Simulation summary

1. B2 VRu in Pm-3m: r²SCAN unit cell volume (2 atoms) 26.63 Å³, volume per atom 13.32 Å³
2. monoclinic In3BN2As2 in Cm: OFR2 volume of the unit cell (16 atoms) 288.2 Å³
3. hexagonal Ti3Fe2Ga3 in P-62m: BEEF-vdW volume of the conventional unit cell (8 atoms) 116.6 Å³
4. rhombohedral La7Y24VO48 in R-3: HSE conventional cell volume (hexagonal axes, Z = 3) 3691 Å³, volume per atom 15.38 Å³
5. trigonal Sn4S7Se in P3m1: PET-OMat-S+D3(BJ) (machine-learned potential) cell volume V 276.8 Å³, number of atoms in the cell 12
6. cubic Ta3In in Pm-3n: r²SCAN unit cell volume 148.7 Å³, number of atoms in the cell 8
7. ScCr5 in C2/m: PET-OMat-S (machine-learned potential) volume of the unit cell 154.5 Å³, number of formula units Z 2, volume per atom 12.88 Å³
8. orthorhombic AuIn2 in Pnma: PET-MAD-S 1.6 (machine-learned potential) volume of the conventional unit cell (12 atoms) 270.4 Å³
9. tetragonal Ge2Sn in I-4m2: WC cell volume V 319.8 Å³, number of atoms in the cell 12
10. rhombohedral Ag2CuO2 in R-3m: PET-OMat-S (machine-learned potential) unit cell volume (hexagonal axes, 15 atoms) 187.0 Å³
11. tetragonal HfTa2O6 in I4/mmm: MACE-MPA-0 (machine-learned potential) cell volume V 190.6 Å³, number of atoms in the cell 18
12. TaS in R-3m: r²SCAN+rVV10 unit cell volume (hexagonal axes) 228.4 Å³, number of formula units Z 6
13. tetragonal TiTaZn2 in P4/mmm: MACE-MPA-0 (machine-learned potential) cell volume V (4 atoms) 63.45 Å³, volume per atom 15.86 Å³
14. rhombohedral Rb4KH5 in R-3m: r²SCAN cell volume (hexagonal axes) 784.3 Å³, number of formula units Z 3
15. ZrV2O6 in Cm: HSEsol cell volume V 197.6 Å³, number of atoms in the cell 18, volume per atom 10.98 Å³
16. AgCuB2S4 in I-4: GGA-PBE conventional cell volume 245.8 Å³, number of atoms in the cell 16, volume per atom 15.36 Å³
17. orthorhombic Rb2LiBi in Cmcm: HSEsol unit cell volume 639.8 Å³, number of atoms in the cell 16
18. tetragonal Pd2AgHg in P4/mmm: HSE cell volume V 67.60 Å³, number of atoms in the cell 4, volume per atom 16.90 Å³
19. monoclinic Mo6Co5Si2 in C2/m: GGA-PBEsol unit-cell volume 323.2 Å³, number of formula units Z 2
20. Pb3GeSi6 in R3m: HSE unit cell volume (hexagonal axes, Z = 3) 771.0 Å³, volume per atom 25.70 Å³
21. orthorhombic FeNiGe2 in Pmn21: PET-OMat-S (machine-learned potential) unit cell volume (8 atoms) 107.4 Å³
22. monoclinic Cs2SrV2O7 in C2/c: r²SCAN conventional cell volume (48 atoms) 925.0 Å³
23. cubic Co28Al in I-43m: r²SCAN unit cell volume (Z = 2) 633.9 Å³
24. B3 AlAs: PBE+D3 unit cell volume 187.9 Å³, number of formula units Z 4